InP, -2.25% [001] uniaxial strain, lateral dimensions fixed; PBE; conduction-band effective mass: 0.06 m_e [expt.: unstrained InP (zincblende, F-43m): electron mass 0.077 m_e (300 K)]
BaSe3 [P-421m]; r2SCAN+rVV10; shear modulus G: 23 GPa; tensile modulus: 58 GPa